Computed values

r2SCAN meta-GGA gives MnCo₃Ga₁₂ (Amm2) a compression modulus of 109 GPa.

PET-OMAD-S (machine-learned potential) predicts that Na₂Mg₂Si₂O₇ (P3̄1m) has a compression modulus of 114 GPa.

r2SCAN meta-GGA gives CoNi₅ (Cmmm) a compression modulus of 218 GPa.

DFT (PBEsol) gives SrHfTaVCo2RuSb4 (R3m) a compression modulus of 109 GPa.

r2SCAN+rVV10 predicts that HfNbSe₄ (P3̄m1) has a compression modulus of 39 GPa.

r2SCAN meta-GGA gives Ca6HfO8 (Fm-3m) a compression modulus of 109 GPa.

r2SCAN meta-GGA gives CuScSnS₃ (Cmc2₁) a compression modulus of 45 GPa.

r2SCAN meta-GGA gives La4N3F (Cmmm) a compression modulus of 117 GPa.

MACE-MPA-0 (machine-learned potential) gives HfTiAg (I4mm) a compression modulus of 108 GPa.

r2SCAN meta-GGA predicts that YCo3Cu2 (P6/mmm) has a compression modulus of 127 GPa.

r2SCAN meta-GGA predicts that silver rhodanide (C2/c) has a compression modulus of 23 GPa.

r2SCAN+rVV10 predicts that C₂₄H₂₈Co₂ (P1̄) has a compression modulus of 11 GPa.